First-principles data

At the r2SCAN level, Ti₂InAl [I-4m2] shows a resistivity times mean free path, ρλ (in the basal plane) of 37.46 10⁻¹⁶ Ω m² and a resistivity times mean free path, ρλ (along c) of 20.13 10⁻¹⁶ Ω m².